Calculated properties

| formula | space group | functional | result |
|---|---|---|---|
| AgAuCu2Sn4 | P3m1 | DFT-PBE | unit cell volume (8 atoms) 172.6 Å³; volume per atom 21.57 Å³ |
| CuFe2IO6 | R3 | SevenNet-0 (machine-learned potential) | unit cell volume (hexagonal axes) 347.0 Å³; number of atoms in the cell 30; volume per atom 11.57 Å³ |
| Li10Be2O7 | P-1 | DFT-PBE | unit cell volume 161.3 Å³; number of atoms in the cell 19; volume per atom 8.490 Å³ |
| Cs4Pt2S2TeSe | Cm | DFT-PBEsol | unit cell volume (20 atoms) 621.7 Å³ |
| NaHgN3O6 | R3 | DFT-r2SCAN | unit cell volume (hexagonal axes, Z = 3) 479.5 Å³ |
| Na3Pb2USe6 | C2/m | r²SCAN+rVV10 | unit cell volume (24 atoms) 641.5 Å³ |
| HInO2 | Pa-3 | DFT-PBEsol | unit cell volume 150.6 Å³; number of formula units Z 4; volume per atom 9.415 Å³ |
| Li2Mn2N3 | C2/m | DFT-r2SCAN | unit cell volume 147.3 Å³; number of formula units Z 2; volume per atom 10.52 Å³ |
| Sc2AsS | P6_3/mmc | DFT-r2SCAN | unit cell volume 155.2 Å³; number of formula units Z 2; volume per atom 19.41 Å³ |
| ordered In0.5Ga0.5Se | R-3m | PET-OMat-S (machine-learned potential) | unit cell volume (hexagonal axes) 292.9 Å³; number of atoms in the cell 12 |
| Cs2Pt | P63/mmc | DFT (LDA) | unit cell volume (6 atoms) 188.1 Å³ |
| Mg4SnGeSi2N8 | P1 | PET-OMAD-S (machine-learned potential) | unit cell volume 187.6 Å³; number of formula units Z 1 |